Computed values

Q: What does Stillinger-Weber (force field) give for rhombohedral CdZnTe2 (space group R3m)?
A: The unit cell volume (hexagonal axes, 24 atoms) is 744.6 Å³.

Q: What does r²SCAN give for monoclinic Co3Pt8 (space group C2/m)?
A: The volume of the conventional unit cell is 316.1 Å³, the number of atoms in the cell is 22 and the volume per atom is 14.37 Å³.

Q: What does GGA-PBEsol give for tetragonal Al4ZnGa (space group P4/mmm)?
A: The unit cell volume (6 atoms) is 95.84 Å³ and the volume per atom is 15.97 Å³.

Task: estimate the HSE result for orthorhombic AuCa (space group Cmcm).
Answer: unit cell volume 230.1 Å³ and number of atoms in the cell 8

Q: What does GGA-PBEsol give for HfWO5 (space group Pm)?
A: The unit-cell volume (Z = 1) is 95.26 Å³.

Q: What does GGA-PBEsol give for monoclinic Co2Ni2GeSi3 (space group Pm)?
A: The unit cell volume is 95.33 Å³ and the number of atoms in the cell is 8.

Task: estimate the rev-vdW-DF2 result for trigonal iron dibromide (space group P-3m1).
Answer: cell volume V (Z = 1) 72.42 Å³

Task: estimate the PET-OMat-S (machine-learned potential) result for tetragonal GaAlSb2 (space group P-4m2).
Answer: volume of the conventional unit cell 120.6 Å³ and number of atoms in the cell 4